| formula | symmetry | theory | result |
|---|---|---|---|
| tetragonal manganese platinum antimonide (MnPt9Sb2) | P4/mmm | r2SCAN meta-GGA | magnitude of e²qQ/h at the Sb site 27.5 MHz; highest-frequency Sb NQR line 8.26 MHz |
| CaRuRhGe2 | I-4m2 | r2SCAN meta-GGA | magnitude of e²qQ/h at the Ge site 31.6 MHz; highest-frequency Ge NQR line 5.07 MHz |
| rhombohedral hafnium indium carbide (Hf2In2C) | R-3m | r2SCAN meta-GGA | magnitude of e²qQ/h at the In site 428 MHz; highest-frequency In NQR line 71.3 MHz; zz component of the C electric-field-gradient tensor in its principal axis system 0.19 ×10²¹ V/m²; EFG asymmetry parameter η at the C site 0.00 |
| tetragonal intermetallic Ti2Cu2In | P4/mbm | r2SCAN meta-GGA | magnitude of e²qQ/h at the Cu site 13.6 MHz; highest-frequency Cu NQR line 6.86 MHz; zz component of the In electric-field-gradient tensor in its principal axis system 9.34 ×10²¹ V/m²; EFG asymmetry parameter η at the In site 0.01; magnitude of e²qQ/h at the In site 174 MHz; highest-frequency In NQR line 29.1 MHz |